glassy ZrO2, iodine at the oxygen position, average over sites / HSE06 (remark: this method missed its lab check; a learned potential made the glass; only 2 of 6 sites gave a value) / vertical CTL (-1 → 0) vs. VBM 3.99 eV / E_CBM − ε_vert(-1→0) 1.26 eV
glassy LaAlO3, arsenic at the aluminum position, average over sites / HSE06 (remark: this method missed its lab check; a learned potential made the glass) / vertical CTL (+1 → +2) vs. VBM 0.44 eV / E_CBM − ε_vert(+1→+2) 4.83 eV / vertical CTL (+1 → 0) vs. VBM 3.78 eV / E_CBM − ε_vert(+1→0) 1.48 eV / vertical CTL (-1 → 0) vs. VBM 1.88 eV / E_CBM − ε_vert(-1→0) 3.39 eV